compound	space group	functional	result
RuCuZn₂	R-3m	PET-OMAD-S (machine-learned potential)	cell volume V (hexagonal axes, Z = 3) 155.2 Å³
YSc4GaN6	Cm	PET-OMat-S (machine-learned potential)	cell volume V 286.0 Å³; number of formula units Z 2